palladium gallium fluoride PdGaF<sub>5</sub> (Immm, no. 71)
functional: r2SCAN
distance to the next valence band of its spin: 0.38 eV

MnInCl<sub>2</sub>F (P4/mmm, no. 123)
functional: r2SCAN+U
distance to the next valence band of its spin: 0.09 eV

dioptase (CuSiO<sub>3</sub>·H<sub>2</sub>O)
functional: r2SCAN
distance to the next valence band of its spin: 0.00 eV

lead chromium tantalum oxide Pb<sub>2</sub>CrTaO<sub>6</sub> (Fm-3m, no. 225)
functional: r2SCAN+U
distance to the next valence band of its spin: 0.07 eV

lutetium chromium americium oxide LuCr<sub>4</sub>Am<sub>3</sub>O<sub>12</sub> (Pm, no. 6)
functional: r2SCAN+U
distance to the next valence band of its spin: 0.03 eV

cobalt manganese oxide Co<sub>3</sub>MnO<sub>8</sub> (P6<sub>3</sub>mc, no. 186)
functional: r2SCAN+U
distance to the next valence band of its spin: 0.08 eV

Cr-Co-Ru-Al compound CrCoRuAl (F-43m, no. 216)
functional: r2SCAN
distance to the next valence band of its spin: 0.06 eV

Ni17O4(AsO6)2(AsO4)4 (P2/m)
functional: r2SCAN+U
distance to the next valence band of its spin: 0.26 eV

In2GaPuI6 (R3)
functional: r2SCAN+rVV10
distance to the next valence band of its spin: 0.08 eV

AgMnO2 (C2/m)
functional: r2SCAN+U
distance to the next valence band of its spin: 0.50 eV

cesium potassium phosphide Cs<sub>3</sub>K<sub>2</sub>P<sub>4</sub> (C2/m, no. 12)
functional: r2SCAN+rVV10
distance to the next valence band of its spin: 0.40 eV

lanthanum manganese gallium selenide La<sub>3</sub>MnGaSe<sub>7</sub> (P6<sub>3</sub>, no. 173)
functional: r2SCAN+rVV10
distance to the next valence band of its spin: 0.00 eV